Simulation summary

| compound | space group | system | theory | remark | result | measured |
|---|---|---|---|---|---|---|
| trigonal Al2Ge2Sr | P-3m1 | - | r2SCAN | - | mean onsite force constant of the strontium atoms 71 N/m; mean onsite force constant of the aluminum atoms 110 N/m; mean onsite force constant of the germanium atoms 130 N/m | - |
| a-In0.8Hf0.2O1.6 | - | - | r2SCAN+rVV10 | a learned potential made the glass; this method failed its lab check; its conductivities tend to be low | thermal conductivity (Allen-Feldman, 300 K) 0.784 W/m-K; thermal diffusivity D at T = 300 K 0.317 mm²/s | - |
| tetragonal As2Ni2Sr | I4/mmm | -1.5% (100) biaxial strain | optB88-vdW | - | lowest zone-centre optic mode frequency (negative when imaginary) -80.38 cm⁻¹ | - |
| triclinic C14H18Ag2I4N2 | P-1 | I 3d5/2 | HSE06 | - | core-level binding energy referenced to the VBM 614.76 eV | - |
| graftonite-type Mn3O8P2 | - | - | r2SCAN+U shifted to the HSE06 gap | - | direct optical absorption onset E_onset at 1 μm⁻¹ 5.53 eV; computed E_onset − E_g 1.25 eV; direct optical absorption onset E_onset at 10 μm⁻¹ 6.94 eV; coefficient of direct absorption for 589 nm light 0.00 per μm; limiting efficiency of a 0.5-micrometre-thick solar cell based on the direct absorption spectrum 0.0 % | - |
| B-Nb2O5 | C2/c | - | HSE06 | - | computed bandgap energy 4.11 eV | Nb2O5 (phase not stated): band gap = 3.4 eV (n-type) |
| monoclinic Ca3Ga2P4 | C2/c | CB electrons | HSE06 with spin–orbit coupling | - | absolute Seebeck coefficient S(T = 300 K) at doping level N = 1e+18 cm⁻³ -489 μV K⁻¹; absolute Seebeck coefficient S(T = 300 K) at doping level N = 1e+19 cm⁻³ -300 μV K⁻¹; absolute Seebeck coefficient S(T = 300 K) at doping level N = 1e+20 cm⁻³ -170 μV K⁻¹; absolute Seebeck coefficient S(T = 300 K) at doping level N = 1e+21 cm⁻³ -93 μV K⁻¹ | - |
| rhombohedral AgBr5Li4 | R3m | - | PBEsol | - | enthalpy of formation -1.40 eV atom⁻¹ | - |